{"compound": "TiBr2Cl2", "space_group": "C2", "method": "r2SCAN+D3(BJ)", "crystal density [g cm⁻³]": 3.423, "mean nearest-neighbour distance [angstrom]": 2.333, "a [angstrom]": 12.00, "cell parameter along the b axis [angstrom]": 7.379, "c [angstrom]": 6.109, "lattice angle β of the conventional cell [°]": 92.09}
{"compound": "cubic elpasolite cesium sodium yttrium fluoride", "method": "r2SCAN", "crystal density [g cm⁻³]": 4.44, "formation energy with respect to competing phases [meV per atom]": -29, "energy of cohesion [eV/atom]": 4.79}
{"compound": "α-bismuth selenide", "observed": "density 7.51 g/cm³ (298 K)", "method": "r2SCAN+D4", "crystal density [g cm⁻³]": 7.41, "formation energy with respect to competing phases [meV per atom]": -73}
{"compound": "antiperovskite La3InN", "space_group": "Pm-3m", "observed": "density 6.821 g/cm³ (cubic, calculated from X-ray lattice parameter)", "method": "PBE", "crystal density [g cm⁻³]": 6.67, "energy of cohesion [eV/atom]": 4.93, "D(E_F) [per eV per atom]": 0.52}
{"compound": "yttrium(III) selenide (Y2Se3)", "space_group": "R-3m, no. 166", "observed": "Y2Se3 (Fddd): density 5.13 g/cm³", "method": "PBE", "crystal density [g cm⁻³]": 4.40, "energy of cohesion [eV/atom]": 5.10}
{"compound": "rubidium nickel fluoride (RbNiF4)", "space_group": "P4/mbm, no. 127", "method": "r2SCAN+U", "crystal density [g cm⁻³]": 4.33, "formation energy with respect to competing phases [meV per atom]": 52}
{"compound": "cobalt gallium germanide (Co3Ga2Ge2)", "space_group": "R-3m, no. 166", "method": "r2SCAN", "crystal density [g cm⁻³]": 8.60, "formation energy with respect to competing phases [meV per atom]": 44, "energy of cohesion [eV/atom]": 4.05, "D(E_F) [per eV per atom]": 0.22}
{"compound": "lithium magnesium antimonide (Li2MgSb)", "space_group": "Fm-3m, no. 225", "method": "r2SCAN", "crystal density [g cm⁻³]": 3.44, "formation energy with respect to competing phases [meV per atom]": 215, "energy of cohesion [eV/atom]": 2.27, "D(E_F) [per eV per atom]": 0.27}